Within r²SCAN, TaVMo3 (#63) is found to have a N(E_F) including spin-orbit coupling of 0.53 per eV per atom. Sc2HfGa9 (#123) was studied in r²SCAN, where its N(E_F) including spin-orbit coupling equals 0.36 per eV per atom. TaNb14Al (#123) was studied in r²SCAN, where its N(E_F) including spin-orbit coupling equals 1.20 per eV per atom and its cohesion energy calculated with SO coupling equals 6.30 eV/atom. Within r²SCAN, Cu5Au2Zn2 (#5) is found to have a N(E_F) including spin-orbit coupling of 0.26 per eV per atom. Within r²SCAN, Ti2CoIr2CuGa2 (P-4m2) is found to have a N(E_F) including spin-orbit coupling of 0.56 per eV per atom. Sr3Rh3Sn (#63) was studied in r²SCAN, where its N(E_F) including spin-orbit coupling equals 0.56 per eV per atom. Within r²SCAN, Hf4Fe2Sn5 (P2/m) is found to have a N(E_F) including spin-orbit coupling of 0.41 per eV per atom. Within r²SCAN, Hf2MoC3 (#164) is found to have a N(E_F) including spin-orbit coupling of 0.21 per eV per atom. Mg2In2Bi (#2) was studied in r²SCAN+rVV10, where its N(E_F) including spin-orbit coupling equals 0.41 per eV per atom. Within r²SCAN, CoRhPt2 (#65) is found to have a N(E_F) including spin-orbit coupling of 0.82 per eV per atom and a cohesion energy calculated with SO coupling of 5.15 eV/atom. HfZnIn (#194) was studied in r²SCAN, where its N(E_F) including spin-orbit coupling equals 0.31 per eV per atom. La3Pt2Si4 (#12) was studied in r²SCAN, where its N(E_F) including spin-orbit coupling equals 0.46 per eV per atom and its cohesion energy calculated with SO coupling equals 5.62 eV/atom.